## GdReB2 [Pnma]
r2SCAN+rVV10 results
mass density: 11.91 g/cm3
cohesive energy E_c: 6.74 eV atom⁻¹
density of states at the Fermi energy: 0.141 per eV per atom

## Ag4Al [I4/m]
PBEsol results
mass density: 9.344 g/cm3
mean distance to the closest neighbouring atom: 2.671 angstrom
cell length a: 7.255 angstrom
lattice parameter c: 3.096 angstrom
mean bond length at the Ag site for 12-fold coordination: 2.894 angstrom

## Ir3Si5 [P2_1/c], P_Si defect, Wyckoff 4e, fractional coordinates (0.45, 0.22, 0.31), defect formation energy minimized over allowed chemical potentials
r2SCAN with HSE06 band edges results
defect formation energy E^f for a mid-gap Fermi level: 0.92 eV

## IrPdGeSi [Pmn2_1]
PET-OMat-S (machine-learned potential) results
cell volume per atom: 15.5 Å3/atom

## C7H2F4N2O [P2_1/c]
r2SCAN+rVV10 results
energy offset between the first and second valence bands: 0.00 eV

## CdSTe (Te fraction 0.375)/ZnCdSe (Zn fraction 0.0625) heterojunction, coherently strained to (001)-oriented GaSb
HSE06+SOC results
conduction band offset ΔE_c (positive if lower in the first layer): -0.185 eV
valence band offset ΔE_v (positive if lower in the second layer): 0.290 eV
calculated bandgap of the first layer: 1.297 eV
calculated bandgap of the second layer: 1.402 eV

## MoBC [Cmcm]
r²SCAN results
ΔE_f: 0.25 eV atom⁻¹

## KBTeO5 [Pna2_1], V_O⁰ defect
r²SCAN results
ΔM_tot per vacancy: 0.00 Bohr magnetons

## ordered Ga0.5Al0.5P0.375As0.625 [Cm]
MACE-MPA-0 (machine-learned potential) results
cell volume per atom: 22.4 Å3/atom

## Sr2AgO2F [R-3m]
r²SCAN results
distance to the convex hull: 84 meV per atom
cohesive energy E_c: 4.70 eV atom⁻¹
mass density: 4.81 g/cm3

## La3ZrN4 [Cmmm]
r²SCAN results
ε_2^inter(3 eV): 4.4
ε_2^inter(5 eV): 5.8

## Sc3NiAl2C [Fd-3m]
r²SCAN results
bare plasma frequency ω_pl: 1.60 eV
root mean square (RMS) electron velocity on the Fermi surface: 2.11 ×10⁵ m/s
ρ_0λ product: 42.9 ×10⁻¹⁶ Ω m²
spin polarization of the current: 3 %

## Mg31ZnO32 [Pm-3m]
r²SCAN results
Fröhlich polaron constant α of conduction electrons: 1.76
binding energy of the electron polaron: 158 meV
polaron mass for electrons: 0.53 m0
hole Fröhlich coupling constant: 5.66
effective longitudinal optical phonon frequency: 88 meV

## Ag2VCl6 [P21/c]
r2SCAN+U+rVV10 results
Curie temperature: 24 K
molecular-field ordering temperature: 30 K
Curie–Weiss temperature: 30 K
magnon band width: 21 meV
spin-wave exchange stiffness D: 107 meV Å²
magnetic exchange stiffness (A_ex): 0.22 pJ/m

## SiGe (Ge fraction 0.625)/GeSn (Sn fraction 0.0625) heterojunction, coherently strained to (001)-oriented Ge
HSE06+SOC results
conduction band offset ΔE_c (positive if lower in the first layer): 0.175 eV
valence band offset ΔE_v (positive if lower in the second layer): -0.349 eV
calculated bandgap of the first layer: 0.719 eV
calculated bandgap of the second layer: 0.546 eV

## IrSi3 deposited on Al2O3
r²SCAN results
remark: a learned potential made the glass
vacuum work function of the electrode cleaved from the insulator: 4.72 eV
work of separation with slabs frozen at the interface geometry: 1.57 J m⁻²